formula  space group  method  result
Rb2UI2Cl4  I4/mmm  r2SCAN+U  quadrupole coupling size (I) 146 MHz; highest NQR line (I) 43.9 MHz; field gradient Vzz (Cl) 1.89 ×10²¹ V/m²; field gradient's asymmetry (Cl) 0.87; quadrupole coupling size (Cl) 3.72 MHz; highest NQR line (Cl) 2.09 MHz
CsCo2Cl6  C2/m  r2SCAN+U+rVV10  quadrupole coupling size (Co) 92.1 MHz; highest NQR line (Co) 19.7 MHz